Computed values

At the r2SCAN meta-GGA level, Hf3Hg2B4 (P-3m1) (wavelength: 1064, thickness: 10) shows a minimum plasma energy over polarizations of 2.45 eV, a middle principal plasma frequency normalised by the highest of 1, an optical reflectivity at a wavelength of 1064 nm of 69 %, a quasi-static Q_LSPR (−ε1/ε2) at 1064 nm of 0.20, a L* of 80 and an a* of 0.00.
According to r²SCAN+rVV10, LiAlP2S6 (R3) has a calculated minimum direct band gap of 3.08 eV.
According to r2SCAN meta-GGA, LaCoGe2Si (I4mm) has a 300 K resistivity of 8-nm-wide square nanowires calculated with the r²SCAN functional of 35.5 μΩ-cm.
According to r²SCAN+rVV10, ordered Sr0.5Ca0.5I0.5Cl1.5 (P21) has a crystallographic density Dx of 3.46 g/cm3, an E_hull (compound itself excluded from the hull) of 37 meV atom⁻¹ and a cohesive energy per atom of 4.19 eV/atom.